Computed values

HfPt7 intermetallic (Fm-3m, no. 225) / r2SCAN meta-GGA / volume of the conventional unit cell 503.0 Å³ / number of atoms in the cell 32 / volume per atom 15.72 Å³